Calculated properties

- Ag1 Bi1 Sn3 Te5 [R3m], temperature: 600: self-consistent phonons (a learned potential corrected by r2SCAN+rVV10, on DFT's structure as the potential relaxed it when warm) vibrational entropy at 600 K by SCPH in a potential corrected to r2SCAN 681 J/(mol K), dynamical stabilization temperature (SCPH, r2SCAN-corrected potential) 0.0 K
- Cd2 Na1 Sb1 Te1 [P3m1], temperature: 600: self-consistent phonons (a learned potential corrected by r2SCAN, on DFT's structure as the potential relaxed it when warm) vibrational entropy at 600 K by SCPH in a potential corrected to r2SCAN 326.5 J/(mol K), dynamical stabilization temperature (SCPH, r2SCAN-corrected potential) 0.0 K